* Ge5Te6 [C2/m]: r2SCAN+rVV10 absorptive part of the interband relative permittivity at 3 eV 19, absorptive part of the interband relative permittivity at 5 eV 3.5